Calculated properties

According to HSE12+SOC, Ti2NiSi2 (P4/mbm) has an average DOS within approximately ±0.2 eV of the Fermi level of 0.287 states/eV per atom.
At the r2SCAN+rVV10 level, C12H8CoCuN8O4 (C2/c, no. 15) shows a formation energy relative to the convex hull of 301 meV/atom, a cohesive energy of 5.12 eV per atom and a ρ_calc of 1.77 g/cm^3.
At the r2SCAN meta-GGA level, Sc4Co3Ag (P4/mmm, no. 123) shows a product of resistivity and electron mean free path along the least favourable axis of 103 ×10⁻¹⁶ Ω m².
According to r2SCAN+rVV10, the 121Sb Mössbauer spectrum of ThSb (Fm-3m, no. 225) has a δ(Sb) relative to InSb of 1.44 mm/s and a quadrupole coupling eQV_zz at the Sb site of 0.00 mm/s.
According to r2SCAN with HSE06 band edges, F on O's site in Nb2P4O15 (P21) (site 2a at 0.16 0.21 0.32, in the growth that favours it most) (remark: further charges may be stable) has a formation energy ΔE_f with the Fermi level at the center of the bandgap of -0.98 eV.
According to r2SCAN meta-GGA, NaMnFeO4 (Pmmn, no. 59) (remark: the magnetic order is undecided) has a maximum on-site magnetic moment of 3.84 Bohr magnetons, a magnetization of 0.00 T and a min(E_non-FM) − E_FM of -50 meV per magnetic atom.
At the r2SCAN meta-GGA level, Li2BaMg2SiTe2 (R-3m, no. 166) shows a formation energy per atom of -1.0 eV per atom.
According to r2SCAN+U+rVV10, CuAs2O6 (C2/m, no. 12) has an incompressibility of 171 GPa.